DFT results

Crystal  Symmetry  Case  Functional  Remark  Result  observed
C11H20N2O3  P1  -  r2SCAN+D4  doubtful: the cell isn't fully relaxed  electron effective mass 4.02 electron masses  -
Y6CrBi2  P-62m  -  r2SCAN+rVV10  -  site moments (Cr) -3.62 μB  -
Rb4Au3Br  Cmcm  -  G0W0 with the Wannier-Mott model (from r2SCAN)  -  energy of the lowest direct exciton by G0W0 and the Bethe-Salpeter equation 1.13 eV  -
K2PtIn2O6  C2/m  -  HSE06 hybrid DFT  -  calculated least direct gap 4.09 eV; calculated band gap with spin-orbit coupling 3.69 eV; calculated least direct gap with spin-orbit coupling 3.95 eV  -
Mg2IrAg  P4/mmm  -  r2SCAN meta-GGA  -  formation energy -0.29 eV per atom  -
Zr2CdZn2  P4/mbm  -  r2SCAN meta-GGA  -  magnetic moment 0.00 μB per atom  -
K2(OH)Br  P21/m  H vacancy  r2SCAN with HSE06 band edges  further charges may be stable  zero phonon line (hole capture at charge -1) 3.45 eV; relaxation energy (hole capture at charge -1) 1.04 eV; mean phonon energy (hole capture at charge -1) 25 meV; lower bound on the Huang Rhys factor (hole capture at charge -1) 41.8; classical barrier to nonradiative capture (hole capture at charge -1) 1.39 eV; emission peak if radiative (hole capture at charge -1) 2.40 eV  -
Hf2NiPdCu2In2  P-4m2  -  r2SCAN meta-GGA  -  quadrupole coupling size (Ni) 0.333 MHz; highest NQR line (Ni) 0.167 MHz; field gradient Vzz (Pd) -0.18 ×10²¹ V/m²; field gradient's asymmetry (Pd) 0.00; quadrupole coupling size (Pd) 2.81 MHz; highest NQR line (Pd) 0.843 MHz  -
flinkite (Mn3(AsO4)(OH)4)  -  -  r2SCAN+U shifted to the HSE06 gap  -  refractive index at long wavelengths 1.78; electronic permittivity 3.17; refractive index at 589 nm 1.82; birefringence at long wavelengths 0.048; birefringence at 589 nm 0.063; Abbe number 20  refractive index 1.801 (flinkite, at 589 nm)
ScInSe2  P-3m1  on the lattice of ScInTe2  r2SCAN meta-GGA  -  elastic constant C33 43.55 GPa; elastic constant C44 4.94 GPa; Poisson's ratio (Hill average) 0.241; longitudinal speed of sound in a polycrystal 2.820 km/s; transverse speed of sound in a polycrystal 1.648 km/s; elastic Debye temperature 172.2 K  -
ordered MoS0.5SeTe0.5  -  2D slab  r2SCAN+D3(BJ)-ATM  doubtful  electron affinity 4.12 eV  -
Cu2Al3  P-3m1  +2% uniaxial strain along [11-20], other dimensions held  EAM (force field)  -  energy relative to the unstrained cell 6.531 meV/atom; uniaxial stress, positive in tension 7.538 GPa  -
Zr2TiCrS8  P-3m1  with the lattice vectors of Zr2TiTaS8  r2SCAN+rVV10  -  magnetic moment 0.17 μB per atom  -
Ca3Ta4O12F2  R-3m  holes  r2SCAN + spin-orbit coupling  -  Seebeck coefficient at 900 K (doping 1e+18 per cm³) 820 μV/K; Seebeck coefficient at 900 K (doping 1e+19 per cm³) 621 μV/K; Seebeck coefficient at 900 K (doping 1e+20 per cm³) 423 μV/K; Seebeck coefficient at 900 K (doping 1e+21 per cm³) 223 μV/K  -
Rh3Cu  C2/m  -  r2SCAN meta-GGA  -  field gradient Vzz (Cu) -0.76 ×10²¹ V/m²; field gradient's asymmetry (Cu) 0.49; quadrupole coupling size (Cu) 4.03 MHz; highest NQR line (Cu) 2.10 MHz  -
FePt (001) (P4/mmm)/Cu3TaS4 (100) (P-43m) interface  -  -  r2SCAN+rVV10 with HSE06 band edges  this method failed a lab check: a barrier's change between two metals on one substrate  electron barrier 1.06 eV; hole barrier 1.79 eV  -
Sr5B4TeO14  P4/mnc  -  r2SCAN meta-GGA  -  electron density of states mass 0.91 m_e; effective density of conduction states at 300 K 2.2e+19 per cm³; distance to the next conduction band 0.33 eV; hole mass 3.1 m_e; hole density of states mass 5.9 m_e; effective density of valence states at 300 K 3.6e+20 per cm³  -
In2SSe2  Imm2  -  DFT-LDA  doubtful  hole mass (harmonic mean over directions) 0.269 m_e  -
TlNpO2(CO3)  P63/mmc  -  r2SCAN+U  -  electrons per atom (filled shells, Np 5f) 3.9; band centre from the valence band top (filled shells, Np 5f) -1.21 eV; electrons per atom (filled shells, C 2p) 1.4; band centre from the valence band top (filled shells, C 2p) -7.40 eV; electrons per atom (filled shells, O 2p) 4.5; band centre from the valence band top (filled shells, O 2p) -3.97 eV  -
Pr3Si2O8Cl  C2/c  -  r2SCAN meta-GGA  -  rms displacement at 298 K (Pr, a) 0.074 Å; rms displacement at 298 K (Pr, b) 0.073 Å; rms displacement at 298 K (Pr, c) 0.068 Å; rms displacement at 298 K (Si, a) 0.072 Å; rms displacement at 298 K (Si, b) 0.065 Å; rms displacement at 298 K (Si, c) 0.062 Å  -
PtGa2  Pnma  -  r2SCAN meta-GGA  -  formation energy -0.52 eV per atom  -
CuPSe  Pnma  -  r2SCAN + spin-orbit coupling  The undoped crystal's own electrons and holes change the coefficient by 10 μV/K or more up to 10²¹ per cm³ at 300 K, up to 10²¹ at 600 K and up to 10²¹ at 900 K, and the second set's often at heavier doping and lower temperature too. Those values, of which some even have their sign reversed, hang on the overlap, and on giving electrons and holes the same relaxation time. r2SCAN can close a real gap  undoped conductivity over relaxation time (a, 300 K) 26 ×10¹⁸ per Ω m s; undoped conductivity over relaxation time (a, 600 K) 28 ×10¹⁸ per Ω m s; undoped conductivity over relaxation time (a, 900 K) 30 ×10¹⁸ per Ω m s; undoped conductivity over relaxation time (b, 300 K) 83 ×10¹⁸ per Ω m s; undoped conductivity over relaxation time (b, 600 K) 98 ×10¹⁸ per Ω m s; undoped conductivity over relaxation time (b, 900 K) 120 ×10¹⁸ per Ω m s  -
ordered Mg0.25Hg0.125Zn0.625Te  P3m1  -  PET-OMat-S+D3(BJ) (machine-learned potential)  -  lowest optical phonon at the zone centre (negative if imaginary) 13.96 cm⁻¹  -
VNi  P4/mmm  -  DFT (PBEsol)  -  formation energy -0.20 eV per atom  -
La2Ir4CuP3  P-4m2  -  r2SCAN meta-GGA  -  formation energy -0.97 eV per atom  -
ScRhSi2  Pnma  mobile electrons  HSE06 + spin-orbit coupling  -  Seebeck coefficient at 600 K (doping 1e+18 per cm³) 3 μV/K; Seebeck coefficient at 600 K (doping 1e+19 per cm³) 3 μV/K; Seebeck coefficient at 600 K (doping 1e+20 per cm³) 3 μV/K; Seebeck coefficient at 600 K (doping 1e+21 per cm³) 4 μV/K  -
Ba2Sr2As2O  I4/mmm  -  HSE06 + spin-orbit coupling  -  undoped Seebeck coefficient (600 K) -155 μV/K; undoped Seebeck coefficient (900 K) -180 μV/K  -
Hf2NiP  P21/m  -  r2SCAN meta-GGA  -  unscreened plasma energy of free electrons 3.23 eV; least unscreened plasma energy over polarisations 2.06 eV; lowest plasmon 19.30 eV; sunlight absorbed by an opaque piece 48 %; daylight through a 10 nm film 34 %; width of hyperbolic range 0.00 eV  -
Na3Pd3IrO8  C2/m  -  r2SCAN meta-GGA  -  mean Bader charge (Na) 0.88 e; mean Bader charge (Pd) 1.08 e; mean Bader charge (Ir) 1.96 e; mean Bader charge (O) -0.98 e  -
Ca2CoAl4Ge2  I4/mmm  -  r2SCAN meta-GGA  -  electron phonon coupling lambda 0.26; three lowest branches share of lambda 13 %; superconducting temperature 0.00 K; superconducting temperature anisotropic 0.00 K; Sommerfeld coefficient with phonon enhancement 6.3 mJ/(K² mol of formula units); states of both spins at Fermi level 0.24 per eV per atom  -
δ′-SrSiO3  P21/c  Mn on Sr's site, site 4e at 0.26 0.59 0.34  HSE06 hybrid DFT  further charges may be stable  transition level above valence band (+1/0) 1.38 eV; transition level below conduction band (+1/0) 5.13 eV; transition level above valence band (0/-2) 5.63 eV; transition level below conduction band (0/-2) 0.88 eV  -
Fd-3m ZnGa2O4(100) on P42/nmc ZrO2(001)  -  -  r2SCAN+rVV10  -  work of separation 2.39 J/m²; shortest distance across 1.90 Å; interface dipole 0.80 eV  -